Calculated properties

compound & space group & theory & remark & bulk modulus [GPa] \\
\hline
Sr3Tl & P4/mmm & DFT (LDA) & doubtful: it relaxed to a cell whose proportions differ from the given one's by over 8% & 26 \\
Mn2MoF7 & Cc & r2SCAN+U & - & 51 \\
Ba2Mg3Ga & R-3m & DFT-r2SCAN & - & 26 \\
Ti3Si & Pm-3n & DFT-r2SCAN & - & 130 \\